Simulation summary

Task: estimate the r2SCAN result for tetragonal Mn2ZnIn (P4/mmm).
Answer: plasma frequency 2.68 eV, rms Fermi velocity 3.33 ×10⁵ m/s, resistivity times mean free path 25.2 ×10⁻¹⁶ Ω m², lowest plasma frequency 2.24 eV, highest plasma frequency 3.40 eV and resistivity times mean free path along best axis 15.5 ×10⁻¹⁶ Ω m²